Formula; Symmetry; Theory; Hole effective mass along b [m0]; m* of holes at 6° from the normal to (100) [m0]; Hole mass 6° off the c-axis [m0]
monoclinic VLaO4; P21/c; DFT-r2SCAN; 3.0; 4.0; 9.6